Calculated properties

r2SCAN+U gives NaMnCl3 (space group R-3) (at 300 K) a frequency at 50% cumulative lattice thermal conductivity of 42 1/cm and a frequency at 90% cumulative lattice thermal conductivity of 124 1/cm. r2SCAN+rVV10 predicts that rock-salt SrS (space group Fm-3m) (at 300 K) has a frequency at 50% cumulative lattice thermal conductivity of 64 1/cm and a frequency at 90% cumulative lattice thermal conductivity of 140 1/cm. r2SCAN predicts that Sm$_{2}$O$_{2}$(CN$_{2}$) (space group P-3m1) (at 300 K) has a frequency at 50% cumulative lattice thermal conductivity of 74 1/cm and a frequency at 90% cumulative lattice thermal conductivity of 160 1/cm. r2SCAN gives LiBa$_{2}$ReN$_{4}$ (space group P2$_{1}$/m) (at 600 K) a frequency at 50% cumulative lattice thermal conductivity of 45 1/cm and a frequency at 90% cumulative lattice thermal conductivity of 365 1/cm. r2SCAN predicts that SnSi2O6 (space group C2/c) (at 600 K) has a frequency at 50% cumulative lattice thermal conductivity of 73 1/cm and a frequency at 90% cumulative lattice thermal conductivity of 294 1/cm. r2SCAN gives TaRh$_{2}$ (space group Pnma) (at 300 K) a frequency at 50% cumulative lattice thermal conductivity of 69 1/cm and a frequency at 90% cumulative lattice thermal conductivity of 163 1/cm. r2SCAN gives Rb$_{6}$Si$_{2}$O$_{7}$ (space group P2$_{1}$/c) (at 300 K) a frequency at 50% cumulative lattice thermal conductivity of 32 1/cm and a frequency at 90% cumulative lattice thermal conductivity of 170 1/cm. r2SCAN+U predicts that CaCrP$_{2}$O$_{7}$ (space group P-1) (at 300 K) has a frequency at 50% cumulative lattice thermal conductivity of 74 1/cm and a frequency at 90% cumulative lattice thermal conductivity of 229 1/cm. r2SCAN gives Ti3Pt4Bi2Sb2 (space group I-42m) (at 300 K) a frequency at 50% cumulative lattice thermal conductivity of 37 1/cm and a frequency at 90% cumulative lattice thermal conductivity of 79 1/cm. r2SCAN+rVV10 gives CuInGeSe4 (space group I-4) (at 300 K) a frequency at 50% cumulative lattice thermal conductivity of 33 1/cm and a frequency at 90% cumulative lattice thermal conductivity of 57 1/cm. r2SCAN+rVV10 gives Ba$_{3}$MnUS$_{6}$ (space group R-3c) (at 600 K) a frequency at 50% cumulative lattice thermal conductivity of 35 1/cm and a frequency at 90% cumulative lattice thermal conductivity of 109 1/cm. r2SCAN gives BaYAgS$_{3}$ (space group Cmcm) (at 600 K) a frequency at 50% cumulative lattice thermal conductivity of 45 1/cm and a frequency at 90% cumulative lattice thermal conductivity of 140 1/cm. r2SCAN predicts that C15 TaV$_{2}$ (at 300 K) has a frequency at 50% cumulative lattice thermal conductivity of 72 1/cm and a frequency at 90% cumulative lattice thermal conductivity of 199 1/cm. r2SCAN gives Y2CS (space group R-3m) (at 300 K) a frequency at 50% cumulative lattice thermal conductivity of 95 1/cm and a frequency at 90% cumulative lattice thermal conductivity of 218 1/cm. r2SCAN+U predicts that CaMg6NiO8 (space group P4/mmm) (at 600 K) has a frequency at 50% cumulative lattice thermal conductivity of 94 1/cm and a frequency at 90% cumulative lattice thermal conductivity of 295 1/cm. r2SCAN gives monoclinic AlNbO$_{4}$ (space group C2/m) (at 300 K) a frequency at 50% cumulative lattice thermal conductivity of 78 1/cm and a frequency at 90% cumulative lattice thermal conductivity of 230 1/cm.